Simulation summary

TiSrGeO5 in P21/c by r2SCAN -> E above hull 0.0 meV per atom, cohesive energy 5.93 eV atom⁻¹, ρ 4.67 g/cm³
MoCaSr2N4 in Pmn21 by r2SCAN -> E above hull 67 meV per atom, cohesive energy 4.90 eV atom⁻¹, ρ 4.14 g/cm³
RbSrRhF6 in Imma by r2SCAN -> E above hull 34 meV per atom, cohesive energy 4.38 eV atom⁻¹, ρ 4.26 g/cm³
V3AlO6 in C2 by r²SCAN+U -> E above hull 76 meV per atom, ρ 4.31 g/cm³
Sr5Al2As6 in Pbam by r²SCAN+rVV10 -> E above hull 19 meV per atom, cohesive energy 3.93 eV atom⁻¹, ρ 4.47 g/cm³
Ge2SeS in P21/m by r²SCAN+rVV10 -> E above hull 30 meV per atom, cohesive energy 3.72 eV atom⁻¹, ρ 4.76 g/cm³
K2LiU2S6 in C2/m by r²SCAN+rVV10 -> E above hull 0.0 meV per atom, cohesive energy 4.76 eV atom⁻¹, ρ 4.17 g/cm³
HfTcPtAl in F-43m by r2SCAN -> E above hull 21 meV per atom, cohesive energy 6.35 eV atom⁻¹, ρ 13.14 g/cm³, ΔH_f (incl. SOC) -0.883 eV atom⁻¹
AuFeF6 in R-3 by r²SCAN+U -> E above hull 88 meV per atom, ρ 5.66 g/cm³, ΔH_f (incl. SOC) -1.826 eV atom⁻¹
Tl2CeDySe4 in P2/m by r²SCAN+rVV10 (remark: 4f levels left out) -> E above hull 5 meV per atom, ρ 7.18 g/cm³, M_tot (excl. Dy 4f) 0.00 μB per formula unit
Mn3O4F2 in P-1 by r²SCAN+U -> E above hull 34 meV per atom, ρ 4.81 g/cm³
PuYbO4 in R-3m by r2SCAN -> E above hull 0.0 meV per atom, cohesive energy 6.11 eV atom⁻¹, ρ 10.82 g/cm³, ΔH_f (incl. SOC) -3.406 eV atom⁻¹
Tl4LiF5 in I4/m by r2SCAN -> E above hull 11 meV per atom, cohesive energy 3.56 eV atom⁻¹, ρ 8.38 g/cm³, ΔH_f (incl. SOC) -2.060 eV atom⁻¹
KCs4Br5 in I4/mmm by r²SCAN+rVV10 -> E above hull 51 meV per atom, cohesive energy 3.14 eV atom⁻¹, ρ 3.58 g/cm³
FeZnSi2O6 in C2/c by r²SCAN+U -> E above hull 13 meV per atom, ρ 4.01 g/cm³
AuRh(SO4)2 in C2/m by r2SCAN -> E above hull 67 meV per atom, cohesive energy 4.14 eV atom⁻¹, ρ 4.89 g/cm³, ΔH_f (incl. SOC) -1.006 eV atom⁻¹
W2Sr3O9 in C2/c by r2SCAN -> E above hull 20 meV per atom, cohesive energy 6.27 eV atom⁻¹, ρ 7.10 g/cm³, ΔH_f (incl. SOC) -2.908 eV atom⁻¹
Ba10N5IBr4 in R-3m by r²SCAN+rVV10 -> E above hull 1 meV per atom, cohesive energy 4.14 eV atom⁻¹, ρ 5.36 g/cm³, ΔH_f (incl. SOC) -1.456 eV atom⁻¹
Pa4Li3KO12 in Im-3 by r2SCAN -> E above hull 74 meV per atom, cohesive energy 6.59 eV atom⁻¹, ρ 7.08 g/cm³, ΔH_f (incl. SOC) -3.351 eV atom⁻¹
NbMg2LaN4 in Pmn21 by r2SCAN -> E above hull 10 meV per atom, cohesive energy 5.42 eV atom⁻¹, ρ 4.65 g/cm³
TaC2H6SeCl5 in Cmc21 by r²SCAN+rVV10 -> E above hull 19 meV per atom, cohesive energy 3.91 eV atom⁻¹, ρ 3.05 g/cm³, ΔH_f (incl. SOC) -0.771 eV atom⁻¹
Ca3Mo2O7 in Cc by r²SCAN+U -> E above hull 10 meV per atom, ρ 4.62 g/cm³
NiClF3 in P1 by r²SCAN+U+rVV10 -> E above hull 124 meV per atom, ρ 3.15 g/cm³
BiRb2Te2 in Cmc21 by r²SCAN+rVV10 -> E above hull 77 meV per atom, cohesive energy 2.65 eV atom⁻¹, ρ 4.98 g/cm³, ΔH_f (incl. SOC) -0.793 eV atom⁻¹